Simulation summary

SmCoGa4 (Cmcm) by r2SCAN → colour CIELAB (L*) 81, colour CIELAB (a*) -2, colour CIELAB (b*) 0.00, colour CIELAB (C*) 2
Sr2GeN2 (P42/mbc, #135), (1 0 0) facet, terminated by Ge over N by r2SCAN → tensile surface stress averaged over directions 0.9 N/m